First-principles data

Na2CaFeCl6 (P1) was studied in r2SCAN+U, where its Fe local moment equals 3.63 μB.
double perovskite EuSr2SbO6 was studied in r2SCAN, where its Eu local moment equals 5.91 μB.
Within Stillinger-Weber (force field), rhombohedral ordered ZnSe0.5Te0.125S0.375 (R3m) is found to have an average volume per atom of 22.5 Å³/atom.
fcc Pb was studied in r2SCAN, where its ε2 at 3 eV excluding the intraband (Drude) term equals 14 and its ε2 at 5 eV excluding the intraband (Drude) term equals 1.7.
A neutral V(As) center (site 1 of 5) in trigonal Ga4B2As5Sb (P3m1) (36-atom cell, from the pure elements) was studied in MS-PBEl (remark: doubtful: it includes the strain energy of another functional's geometry), where its E_f equals 3.78 eV.
Within LDA+U, tetragonal ordered NdCd0.5Hg0.5 (P4/mmm) (1 + 1 superlattice) (remark: doubtful: the run may have ended in a false, metastable or unconverged electronic or spin state) is found to have an average volume per atom of 28.3 Å³/atom.
bismuth sitting on arsenic or phosphorus sites where the In0.5Ga0.5As layer meets the underlying InP(001) (1.43×10¹⁴ per cm²) was studied in HSE06, where its energy at the P site in bulk InP relative to the main interface site equals 0.07 eV, its solute energy relative to the main interface site (substituted for P, second atomic layer on the InP side) equals 0.03 eV, its energy difference ΔE for As-site substitution in the first In0.5Ga0.5As atomic layer, measured from the main interface site equals 0.00 eV and its energy at the As site in bulk In0.5Ga0.5As relative to the main interface site equals -0.04 eV.
Within r2SCAN+rVV10 with HSE06 band edges, the HoHg(110)/copper aluminum disulfide (110) contact (remark: this method failed a lab check: a barrier's change between two metals on one substrate; 4f levels left out) is found to have an n-type SBH of 1.23 eV and a p-type SBH of 1.91 eV.
tetragonal UNCl (P4/nmm) was studied in r2SCAN, where its heat of formation equals -2.04 eV per atom.
Within r2SCANh, monoclinic Be15MgTe8S8 (C2) is found to have a bandgap calculated with spin–orbit coupling (SOC) of 2.99 eV, a crystallographic density Dx of 4.00 g/cm^3 and an energy above the lowest-energy combination of other phases of 95 meV/atom.
Within r2SCAN+rVV10, hexagonal ordered W0.25Mo0.75Te0.5Se1.5 (P-6m2) (at 300 K) is found to have a 50% quantile of the κL-weighted phonon frequency distribution for a 100 nm grain size of 81 cm^-1 and a 90% quantile of the κL-weighted phonon frequency distribution for a 100 nm grain size of 129 cm^-1.
Within r2SCAN, orthorhombic intermetallic Ni5CuGa2 (Pbam) is found to have a Drude plasma frequency of 3.32 eV, an rms band velocity at the Fermi level of 2.72 ×10⁵ m/s, a bulk resistivity × electron mean free path of 15.4 ×10⁻¹⁶ Ω m², a minimum plasma frequency of 3.05 eV, a maximum Drude plasma frequency of 3.47 eV and an electrical resistivity times electron mean free path (ρ·λ) for transport along the best axis of 14.2 ×10⁻¹⁶ Ω m².
Within r2SCAN, tetragonal TiLaPO (P4/nmm) is found to have a La-5d N(EF) per eV per La atom of 0.19, a La-4f N(EF) per eV per La atom of 0.046, a Ti-3d N(EF) per eV per Ti atom of 1.40, a P-3p N(EF) per eV per P atom of 0.15 and an O-2p N(EF) per eV per O atom of 0.030.
Within r2SCAN+rVV10, LaPt2(111) with a dicobalt silicide (001) overlayer is found to have a minimum atom–atom distance between film and substrate of 2.30 angstrom.
Within G0W0 from r2SCAN, filled skutterudite SnCo4Sb12 is found to have a G0W0 electron lifetime at 2 eV of 9.4 fs, a G₀W₀ IMFP for 2 eV electrons of 5.8 nm, a G₀W₀ IMFP for 5 eV electrons of 1.1 nm, a quasihole lifetime at 2 eV from one-shot GW of 10.2 fs and a G0W0 hole inelastic mean free path at 2 eV of 1.8 nm.
SrCa4Ag5 (P4/mmm) (-1% biaxial strain in the (001) plane) was studied in HISS, where its electronic density of states near the Fermi level (within about 0.2 eV) equals 0.590 states/eV per atom.
monoclinic SbTeSe4 (P2/m) was studied in r2SCAN+rVV10, where its ε2 at 3 eV excluding the intraband (Drude) term equals 26 and its ε2 at 5 eV excluding the intraband (Drude) term equals 7.7.
Within PBEsol, orthorhombic intermetallic Ag2CuSn (Pmmn) is found to have an electronic density of states near the Fermi level (within about 0.2 eV) of 0.282 states/eV per atom.
Ga2AsP(100) [zincblende (110)] with a copper monotelluride (001) overlayer, lattice match 2 was studied in r2SCAN+rVV10 (remark: this method failed a lab check: work of separation), where its W_sep equals 0.290 J/m².
monoclinic intermetallic V2Fe3Ni4 (C2/m) was studied in r2SCAN (remark: metallic, and in good metals electrons carry most of the heat), where its Pugh's ratio B/G equals 2.23, its vl equals 5.99 km s⁻¹, its transverse acoustic velocity equals 3.17 km s⁻¹, its average speed of sound equals 3.55 km s⁻¹, its Debye temperature equals 468 K and its minimal lattice thermal conductivity (k_min) equals 1.3 W/(m K).
Within r2SCAN, orthorhombic CuZrTiSe4 (copper zirconium titanium selenide) (Imma) is found to have a D(EF) of 0.40 per eV per atom.
monoclinic SrCoWO6 (strontium cobalt tungsten oxide) (C2) was studied in r2SCAN+U, where its closest Co–O contact distance equals 1.85 angstrom, its closest W–O contact distance equals 1.90 angstrom and its closest Sr–O contact distance equals 2.53 angstrom.
monoclinic Bi2Y6Sb3Te (C2/m) was studied in r2SCAN+rVV10, where its D(EF) equals 0.19 per eV per atom.
Within PBEsol, tetragonal intermetallic Al3Sc2Au2Zn (P-4m2) is found to have a theoretical electronic band gap of 0.00 eV.
Within r2SCAN, CaAu4Ge2 (C2/m) is found to have a stiffness coefficient c44 of 13.1 GPa, a stiffness coefficient c55 of 41.9 GPa, a stiffness coefficient c66 of 48.2 GPa, a stiffness coefficient c15 of -1.3 GPa, a stiffness coefficient c25 of -0.7 GPa and a stiffness coefficient c35 of -2.0 GPa.
Within r2SCAN, Mg3(BO3)F3 (P63/m) is found to have an average self-force constant of Mg of 195 N/m, an average self-force constant of B of 628 N/m, an average self-force constant of O of 338 N/m and an average self-force constant of F of 134 N/m.
Within r2SCAN+rVV10, tetragonal Tl2RuCl6 (thallium ruthenium chloride) (I4/mmm) is found to have a zz component of the Tl electric-field-gradient tensor in its principal axis system of -2.57 ×10²¹ V/m², an EFG asymmetry parameter η at the Tl site of 0.00, a zz component of the Ru electric-field-gradient tensor in its principal axis system of 19.2 ×10²¹ V/m², an EFG asymmetry parameter η at the Ru site of 0.00, a magnitude of CQ(Ru) of 213 MHz and a highest ν_NQR(Ru) of 63.9 MHz.
BaMg2N2 (P-3m1) was studied in HSE06, where its theoretical electronic band gap equals 1.95 eV.
tetragonal intermetallic RuRh3Pt12 (P4/mmm) was studied in r2SCAN, where its magnetic moment equals 0.00 Bohr magnetons per atom.
Within r2SCAN, orthorhombic YAgZrS4 (yttrium silver zirconium sulfide) (Imma) is found to have a shear modulus G of 24.7 GPa, a Young's modulus of 65.9 GPa, a Poisson's ratio of 0.34, a crystallographic density Dx of 4.17 g/cm^3, a K of 66.8 GPa and a universal anisotropy index A^U of 0.55.
Within r2SCAN with HSE06 band edges, a Sc(i) center in rhombohedral ScInO3 (scandium indium oxide) (R-3) (in the growth that favours it most) (remark: further charges may be stable) is found to have a formation energy (EF = Eg/2) of 1.59 eV.
trigonal ordered MnTe0.5Se1.5 (P-3m1) was studied in r2SCAN+rVV10, where its average Bader volume per Mn atom equals 10.8 Å^3, its average Bader volume per Te atom equals 31.3 Å^3 and its average Bader volume per Se atom equals 26.7 Å^3.